## AlRuNi<sub>2</sub>C in P4/mmm, No. 123
DFT (r2SCAN) results
formation energy: -0.2 eV per atom

## VMo<sub>2</sub> in P2<sub>1</sub>/m, No. 11
rMS-RPBEl results
remark: doubtful: it includes the strain energy of another functional's geometry
formation energy: -0.1 eV per atom

## Pb2ZrTiO6 in R3
DFT (r2SCAN) results
net magnetic moment: 0.0 μB per atom

## NaNbO<sub>2</sub> in P6<sub>3</sub>/mmc, No. 194, at 300 kelvin
DFT (r2SCAN) results
frequency below which heat is carried (50%): 152 cm-1
frequency below which heat is carried (90%): 271 cm-1

## Sr<sub>2</sub>Sc<sub>2</sub>O<sub>5</sub> in C2/m, No. 12
DFT (r2SCAN) results
strongest Raman line: 605 cm-1
strongest Raman line percent of area: 25
strongest Raman line efficiency: 98 ×10⁻⁹ per cm per sr
total Raman efficiency: 390 ×10⁻⁹ per cm per sr
mean electronic permittivity: 3.73

## Na2AlH5 in P4/mmm
hybrid DFT (HSE06) results
theoretical band gap: 2.9 eV

## HfMn<sub>8</sub>Al<sub>3</sub> in P3m1, No. 156, Sn incorporated on the Al sublattice (Sn<sub>Al</sub>) (next to 3 Al, 1 Hf and 12 Mn), 1/9 substitution
r²SCAN+rVV10 results
remark: doubtful
substitution energy: 0.4 eV

## NbAlF<sub>3</sub> in Pm-3m, No. 221
PET-MAD-S 1.6 (machine-learned potential) results
volume: 16 Å³ per atom

## In<sub>2</sub>Mo<sub>3</sub>O<sub>12</sub> in Pbcn, No. 60
DFT (r2SCAN) results
field gradient Vzz (In): 1.05 ×10²¹ V/m²
field gradient's asymmetry (In): 0.12
quadrupole coupling size (In): 19.6 MHz
highest NQR line (In): 3.27 MHz

## InGa<sub>2</sub>Te<sub>3</sub> in C2/m, No. 12, Te-site vacancy (V<sub>Te</sub>), Wyck. 4i, x/a = 0.47, y/b = 0, z/c = 0.68
r²SCAN+rVV10 with HSE06 band edges results
zero phonon line (hole capture at charge -1): 1.06 eV
relaxation energy (hole capture at charge -1): 0.36 eV
mean phonon energy (hole capture at charge -1): 12 meV
lower bound on the Huang Rhys factor (hole capture at charge -1): 30.0
classical barrier to nonradiative capture (hole capture at charge -1): 0.34 eV
emission peak if radiative (hole capture at charge -1): 0.70 eV

## Pt<sub>2</sub>Ge(10-10) [P-62m] with an AuZn(110) [Pm-3m] overlayer
r²SCAN+rVV10 results
work of separation: 2.76 J/m²
shortest distance across: 2.51 Å
contact potential: -0.276 eV

## K<sub>2</sub>Pt(NO<sub>2</sub>)<sub>4</sub>Br<sub>2</sub> in P2<sub>1</sub>/c, No. 14
r²SCAN shifted to the HSE06 gap results
refractive index at long wavelengths: 1.92
electronic permittivity: 3.69
refractive index at 589 nm: 2.02
birefringence at long wavelengths: 0.171
birefringence at 589 nm: 0.169
Abbe number: 11
experiment: K2Pt(NO2)4Br2 (phase not stated): refractive index 1.811 (single crystal, least principal value, isomer with Br trans to NO2)

## MnGeS<sub>4</sub> in C2/m, No. 12, (100) facet, terminated by 2 S over MnGe, from the bulk band edges
hybrid DFT (HSE06) results
surface ionization energy: 6.6 eV

## VPtGa in P6<sub>3</sub>/mmc, No. 194
DFT (PBEsol) results
remark: not the ground state; doubtful
lowest optical phonon at the zone centre (negative if imaginary): -49.99 cm⁻¹

## Ag<sub>3</sub>GeS<sub>4</sub> in Pmn2<sub>1</sub>, No. 31, uniaxial strain ε = +2% along [001]
DFT (r2SCAN) results
volume: 22 Å³ per atom

## La<sub>4</sub>Bi<sub>2</sub>TeSe in P2/m, No. 10
r²SCAN+rVV10 results
mean Bader basin volume (La): 24.8 Å³
mean Bader basin volume (Bi): 45.5 Å³
mean Bader basin volume (Te): 42.6 Å³
mean Bader basin volume (Se): 36.3 Å³

## ε-NiIn in P6/mmm, No. 191, (0001) facet, terminated by 2 In over Ni<sub>3</sub>In
DFT (r2SCAN) results
work function: 4.5 eV

## I41md NbAs(001) on Fm-3m Cu(110), fit 4
r²SCAN+rVV10 results
shortest distance across: 2.54 Å

## BaCu<sub>6</sub>Al<sub>12</sub> in R-3m, No. 166
DFT (r2SCAN) results
plasma frequency: 3.29 eV
rms Fermi velocity: 5.01 ×10⁵ m/s
resistivity times mean free path: 26.0 ×10⁻¹⁶ Ω m²
lowest plasma frequency: 3.22 eV
highest plasma frequency: 3.32 eV
resistivity times mean free path along best axis: 25.4 ×10⁻¹⁶ Ω m²

## Pd<sub>2</sub>PbBi in Cm, No. 8, (11-1) facet, terminated by Pb over Pd
DFT (r2SCAN) results
work function: 4.3 eV

## Mn<sub>3</sub>Ga<sub>4</sub> in R-3m, No. 166
DFT (r2SCAN) results
density of states within about 0.4 eV of the Fermi level: 0.455 states/eV per atom
spin polarisation near the Fermi level: -33.47 %
largest spin moment on one atom: 3.162 μB

## Hg<sub>2</sub>Mg<sub>2</sub>STe<sub>3</sub> in Pmmm, No. 47
MACE-MPA-0 (machine-learned potential) results
formation energy: -0.5 eV per atom

## N<sub>2</sub>S<sub>3</sub>O in Cc, No. 9
TASK results
theoretical band gap: 2.6 eV

## ScAl<sub>7</sub>N<sub>8</sub> in Cm, No. 8, Cr incorporated on the Sc sublattice (Cr<sub>Sc</sub>), in the growth environment that most promotes this defect
r²SCAN with HSE06 band edges results
formation energy with Fermi level at valence band top (charge +3): -4.12 eV
formation energy with Fermi level at valence band top (charge +2): -3.67 eV
formation energy with Fermi level at valence band top (charge +1): -2.74 eV
formation energy with Fermi level at valence band top (charge 0): 0.45 eV
formation energy with Fermi level at valence band top (charge -1): 4.60 eV
formation energy with Fermi level at valence band top (charge -2): 9.78 eV

## chalcopyrite BeSiP<sub>2</sub>
DFT (r2SCAN) results
rms displacement along one axis at 298 K (Be): 0.085 Å
rms displacement along one axis at 298 K (Si): 0.071 Å
rms displacement along one axis at 298 K (P): 0.071 Å

## CsKCuSb in Cmcm, No. 63
r²SCAN + SOC results
valence spin splitting: 0.00 meV
valence spin splitting coefficient α: 0.00 eV Å
conduction spin splitting: 0.00 meV
conduction spin splitting coefficient α: 0.00 eV Å

## Mn2VGa in Fm-3m
DFT (r2SCAN) results
plasma frequency: 4.33 eV
rms Fermi velocity: 4.51 ×10⁵ m/s
resistivity times mean free path: 12.9 ×10⁻¹⁶ Ω m²
spin polarisation of current: 59 %

## Sc<sub>3</sub>Te<sub>2</sub>S<sub>2</sub> in C2/m, No. 12
DFT (r2SCAN) results
interband ε2 (3 eV): 7.9
interband ε2 (5 eV): 6.8

## 1T-HfTe<sub>2</sub>, Sr incorporated on the Hf sublattice (Sr<sub>Hf</sub>), 1/9 substitution
PET-OMat-S (machine-learned potential) results
remark: doubtful: it includes the strain energy of another functional's geometry
substitution energy: 0.4 eV

## Ag<sub>5</sub>Cu<sub>3</sub> in C2/m, No. 12, (100) facet, film 4.5 angstroms in thickness
hybrid DFT (HSE06) results
remark: doubtful: it includes the strain energy of another functional's geometry
surface energy: 1.0 J/m²

## InGeSe<sub>3</sub> in P-31m, No. 162
r²SCAN + SOC results
remark: The undoped crystal's own electrons and holes change the coefficient by 10 μV/K or more up to 10¹⁸ per cm³ at 900 K, and the second set's often at heavier doping and lower temperature too. Those values hang on the gap, and on giving electrons and holes the same relaxation time. r2SCAN usually makes a gap too narrow. HSE06 gives these bands a gap of 1.38 eV
undoped Seebeck coefficient (600 K): -599 μV/K
undoped Seebeck coefficient (900 K): -401 μV/K

## U<sub>3</sub>O<sub>8</sub> in Cmmm, No. 65, (100) facet, film 3.5 angstroms in thickness
hybrid DFT (HSE06) results
remark: doubtful: it includes the strain energy of another functional's geometry
surface energy: 0.7 J/m²